compound & space group & method & DOS at the Fermi level [per eV per atom] \\
\hline
AgCu$_4$Sc & F-43m & r²SCAN & 0.59 \\
CoLa$_2$NPt & P4/mmm & r²SCAN & 0.33 \\
LaNi$_4$P$_2$ & P4$_2$/mnm & r²SCAN & 0.87 \\
AlB$_4$Sc$_3$ & Pmmm & r²SCAN & 0.26 \\
La$_2$O$_2$P$_2$PdRh & P-4m2 & r²SCAN & 0.36 \\
Ti4Ir3Zn & Fmmm & r²SCAN & 0.81 \\
hexagonal epsilon-niobium mononitride & - & r²SCAN & 0.65 \\
AlHf$_2$Mo & P4/mmm & r²SCAN & 0.56 \\
C$_4$I$_8$OY$_9$ & Pmmn & r2SCAN+rVV10 & 0.23 \\
Hf$_2$PdSb & P2$_1$/m & r²SCAN & 0.55 \\
Zr2V4Zn3C3 & C2/c & r²SCAN & 0.45 \\
CrPRh & Pnma & r²SCAN & 0.13 \\
Fe$_2$NiPt$_3$ & Cmmm & r²SCAN & 0.73 \\
Cu$_2$Ga$_2$Sc$_2$Y & R-3m & r²SCAN & 0.30 \\
Al$_3$Ca$_3$RhSi$_2$ & P-62m & r²SCAN & 0.68 \\
EuNb8O14 & Pbam & r²SCAN & 0.18 \\
CoHf$_2$Ta & P4/mmm & r²SCAN & 0.78 \\
Mo$_2$Nb$_3$Ru & Cmmm & r²SCAN & 0.57 \\
WTe3 & P21/c & r2SCAN+rVV10 & 0.26 \\
CrLi$_2$S$_3$ & C2/c & r²SCAN & 0.24 \\
Mg6NiBi2 & P-62m & r²SCAN & 0.13 \\
LaPdAuAl2 & P4/nmm & r²SCAN & 0.70 \\
Al$_3$Zn$_{13}$ & Amm2 & r²SCAN & 0.27 \\
FeGa$_4$RhY$_2$ & Amm2 & r²SCAN & 0.43 \\